amorphous Ni58Zr35Si7
functional: r²SCAN
remark: a learned potential made the glass; this method failed its lab check
thermal conductivity (electronic + lattice) at 300 K: 4.85 W/(m·K)
κ_e at 300 K: 4.18 W/(m·K)
lattice thermal conductivity κ_L at 300 K: 0.67 W/(m·K)